formula	space group	theory	result
ordered ZnS0.8Se0.2	No. 160	HSE06 hybrid DFT	unit cell volume (hexagonal axes, 30 atoms) 617.3 Å³
ScTi3	P63/mmc	HSE06 hybrid DFT	conventional cell volume (8 atoms) 150.3 Å³
Cd4RbP2As	No. 166	MS-PBEl	conventional cell volume (hexagonal axes) 636.5 Å³; number of formula units Z 3
V2Mn2MgO8	No. 38	PBE+U	cell volume 338.3 Å³; number of formula units Z 2
Ga5In2As6Sb	No. 160	GGA-PBEsol	volume of the unit cell (hexagonal axes) 1052 Å³; number of atoms in the cell 42
Ir2ThP2	No. 129	r2SCAN meta-GGA	cell volume (Z = 2) 168.5 Å³; volume per atom 16.85 Å³
Sn3NbS8	No. 164	HSE06+D3(BJ)	unit cell volume (12 atoms) 255.3 Å³
Mn2V	No. 139	r2SCAN meta-GGA	unit cell volume 67.63 Å³; number of atoms in the cell 6
SnAu2BaGe	No. 129	r2SCAN meta-GGA	cell volume V (Z = 2) 245.8 Å³
W2Se3Te	No. 44	rVV10	volume of the unit cell 546.8 Å³; number of formula units Z 4
TiMo3	P4/mmm	GGA-PBE	unit-cell volume 62.96 Å³; number of atoms in the cell 4
NbZrPb2O6	No. 123	GGA-PBEsol	cell volume (10 atoms) 137.0 Å³
TiNbN	No. 129	HSE06 hybrid DFT	volume of the unit cell 76.83 Å³; number of formula units Z 2; volume per atom 12.81 Å³
Al2CoMg	No. 63	r2SCAN meta-GGA	unit cell volume 247.0 Å³; number of atoms in the cell 16
InV2C	No. 194	GGA-PBEsol	conventional cell volume 103.6 Å³; number of atoms in the cell 8
Be2BO3Br	No. 155	r²SCAN+rVV10	conventional cell volume (hexagonal axes, Z = 3) 279.5 Å³